Computed values

We ran r²SCAN on SrAu₇In₂Si₂ (C2/m) and found that its number of electrons in occupied 5d states per Au atom is 9.7, its DOS-weighted average of E − EF over occupied Au 5d states is -4.98 eV, its number of electrons in occupied 5s states per In atom is 1.5, its DOS-weighted average of E − EF over occupied In 5s states is -5.28 eV, its number of electrons in occupied 5p states per In atom is 2.0 and its DOS-weighted average of E − EF over occupied In 5p states is -3.54 eV. When wurtzite boron phosphide (P6₃mc) is calculated with r²SCAN (remark: signs depend on the cell's orientation), the piezoelectric constant d15 is 0.7 pC/N, the piezoelectric constant d31 is 0.3 pC/N and the piezoelectric constant d33 is -0.7 pC/N. We ran PET-OMat-S (machine-learned potential) on Sr₂ZnNi₃Si₄N₂ (C222) and found that its shear modulus (VRH average) is 51.93 GPa, its VRH Young's modulus is 134.8 GPa, its max. Γ phonon freq. (computed cell) is 947.3 cm⁻¹, its energy relative to the composition-weighted average of SrNi₂Si₂N and SrZn₂Si₂N in their I4/mmm forms is -1.918 meV atom⁻¹, its Poisson's ratio (Hill) is 0.298 and its longitudinal wave velocity of the polycrystalline aggregate is 5.980 km s⁻¹. We ran LDA on platinum substituting for silicon in chalcopyrite magnesium silicon arsenide (1 in 16) and found that its total magnetic moment per cell is 0.009 μ_B and its maximum site-projected spin moment is 0.002 μ_B. We ran r²SCAN on ScNi₂Si₃ (I4/mmm) and found that its bulk modulus is 151 GPa. We ran r²SCAN on BaPd₅Bi₂ (Immm) and found that its ħω_p (intraband, unscreened) is 3.49 eV, its lowest unscreened intraband plasma energy over electric-field directions is 2.89 eV, its −Re(ε)/Im(ε) at a wavelength of 633 nm is 0.23, its solar absorptance αs (opaque) is 43 %, its daylight transmittance of a 10 nm film is 33 % and its spectral width of the hyperbolic regime is 0.00 eV. When LaScGeO₅ (C2/c) is calculated with r²SCAN (remark: without LO-TO splitting), the ω_max(Γ) is 790 cm⁻¹. When CrRuSbO₇ (C2) is calculated with r2SCAN+U+rVV10, the calculated energy band gap is 0.00 eV. When SnPO3F (P21/c) is calculated with r2SCAN+rVV10 with HSE06 band edges, the p-type Fermi-level pinning energy relative to the valence band maximum is 1.13 eV. We ran r²SCAN on Ta₂NbV (P4/mmm) and found that its E_f is 0.01 eV atom⁻¹. When LaYPt₄Sn₂ (P6̄m2) is calculated with r²SCAN, the average Bader volume per La atom is 20.4 Å³, the average Bader volume per Y atom is 14.4 Å³, the average Bader volume per Pt atom is 23.7 Å³ and the average Bader volume per Sn atom is 19.8 Å³. When V2Ir3Ga (P4/mmm) is calculated with LAK, the volume is 14.1 Å³/atom.